Calculated properties

Within PBEsol, rhombohedral Ba2Li3Ge [R-3m] is found to have a volume of the unit cell (hexagonal axes) of 486.8 Å³, a number of atoms in the cell of 18 and a volume per atom of 27.04 Å³.

Within r2SCAN, Ba3Co2O7 [Ccce] is found to have a volume of the unit cell of 672.0 Å³ and a number of formula units Z of 4.

Within PBE+D3, tetragonal MgZnTe2 [P-4m2] is found to have a volume of the unit cell of 123.1 Å³ and a number of formula units Z of 1.

orthorhombic CsVOF3 [Pbam] was studied in r²SCAN+U, where its volume of the unit cell equals 413.0 Å³, its number of formula units Z equals 4 and its volume per atom equals 17.21 Å³.

Within r²SCAN+rVV10, tetragonal KCrIBr2 [P4/mbm] is found to have a volume of the unit cell (10 atoms) of 297.4 Å³.

Within LDA, ordered chalcopyrite ZnSnP2 is found to have a volume of the unit cell (16 atoms) of 348.6 Å³.

Within r2SCAN, monoclinic Y2Cu2Ga [C2/c] is found to have a volume of the unit cell (Z = 4) of 390.7 Å³.

Within r²SCAN+rVV10, tetragonal CsRbHfCl4Br2 [I-4m2] is found to have a volume of the unit cell of 554.5 Å³ and a number of atoms in the cell of 18.

Within LDA, monoclinic BaSr3SnS5 [Cm] is found to have a volume of the unit cell of 529.5 Å³ and a number of formula units Z of 2.

orthorhombic YCu4Ga [Cmmm] was studied in rMS-RPBEl, where its volume of the unit cell equals 181.3 Å³ and its number of atoms in the cell equals 12.

Mg3IrGa3Ge2 [P-62m] was studied in PBEsol, where its volume of the unit cell equals 157.0 Å³ and its number of atoms in the cell equals 9.

Within rVV10, TiZr2Se3S3 [P1] is found to have a volume of the unit cell of 211.9 Å³ and a number of atoms in the cell of 9.